First-principles data

DFT-PBE predicts that tetragonal PaOS (P4/nmm, #129) has a unit cell volume of 98.46 Å³ and a number of formula units Z of 2.
r2SCAN+U gives orthorhombic CoAgF3 (Cmmm, #65) a cell volume V of 122.8 Å³ and a number of atoms in the cell of 10.
DFT (r2SCAN) gives hexagonal AlSr3N3 (P6_3/m, #176) a cell volume of 268.8 Å³ and a number of atoms in the cell of 14.
MACE-MPA-0 (machine-learned potential) gives tetragonal Sr5Si3 (I4/mcm, #140) a cell volume (Z = 4) of 1026 Å³.
DFT-PBEsol gives monoclinic Ag2Ca3F8 (P2/m, #10) a cell volume of 231.6 Å³ and a number of atoms in the cell of 13.
DFT-PBEsol predicts that orthorhombic Cd5Zn3SeTe7 (Pmm2, #25) has a unit cell volume of 495.5 Å³ and a number of formula units Z of 1.
DFT (r2SCAN) gives orthorhombic Cu4O9As2 (Pnma, #62) a cell volume V (60 atoms) of 731.4 Å³.
rigid-ion Morse (force field) gives tetragonal Ti2SrBaO6 (P4/mmm, #123) a volume of the conventional unit cell (10 atoms) of 124.5 Å³.
SevenNet-l3i5 (machine-learned potential) gives orthorhombic BiGaSrBa5O2 (Pmm2, #25) a unit cell volume of 332.7 Å³ and a number of formula units Z of 1.
hybrid DFT (HSE06) gives monoclinic Ga5P4Sb (Cm, #8) a unit cell volume of 437.7 Å³ and a number of formula units Z of 2.
DFT (LDA) gives rhombohedral Ti2CO (R3m, #160) a unit cell volume (hexagonal axes, 12 atoms) of 115.2 Å³ and a volume per atom of 9.601 Å³.
MACE-MPA-0 (machine-learned potential) gives triclinic Hf4CN2 (P1, #1) a volume of the unit cell of 95.66 Å³ and a number of atoms in the cell of 7.
hybrid DFT (HSE06) predicts that trigonal Bi2Pt2LaBa (P-3m1, #164) has a unit cell volume (6 atoms) of 174.5 Å³ and a volume per atom of 29.08 Å³.
DFT-PBE predicts that monoclinic CaSrLi8B4O12 (P2/m, #10) has a unit-cell volume of 275.5 Å³, a number of formula units Z of 1 and a volume per atom of 10.60 Å³.
PET-OMat-S (machine-learned potential) gives hexagonal CoRu2Mo (P-6m2, #187) a unit cell volume (4 atoms) of 54.38 Å³.
r2SCAN+rVV10 predicts that VSn2Se4Te2 (C2/m) (remark: not the ground state) has a unit cell volume (Z = 2) of 465.5 Å³ and a volume per atom of 25.86 Å³.
optB88-vdW gives tetragonal CdPt2Fe (P4/mmm, #123) a volume of the unit cell of 63.08 Å³ and a number of atoms in the cell of 4.
DFT (r2SCAN) predicts that Pd4CuGaAs (P4/mmm) has a volume of the conventional unit cell of 105.3 Å³ and a number of formula units Z of 1.
r2SCAN+U predicts that tetragonal Fe2GeO5 (I4_1/amd, #141) has a volume of the unit cell of 385.6 Å³ and a number of formula units Z of 4.
hybrid DFT (HSE06) gives rhombohedral Mo2Ru2Nb3 (R-3m, #166) a unit cell volume (hexagonal axes) of 329.1 Å³, a number of atoms in the cell of 21 and a volume per atom of 15.67 Å³.
r2SCAN+U gives orthorhombic HfFe2CdO6 (Pbcm, #57) a unit-cell volume (40 atoms) of 478.4 Å³.
AM05 predicts that rhombohedral SrIn2CaCl6 (R3, #146) has a conventional cell volume (hexagonal axes, 30 atoms) of 960.7 Å³.
DFT (r2SCAN) gives cubic BeMg3Se4 (P-43m, #215) a unit-cell volume of 189.8 Å³ and a number of formula units Z of 1.
MACE-MPA-0 (machine-learned potential) gives orthorhombic PdV (Pmma, #51) a conventional cell volume (Z = 2) of 57.07 Å³.